germanium selenide (Pnnm, orthorhombic) by r²SCAN+rVV10 => total magnetic moment 0.00 μB/formula unit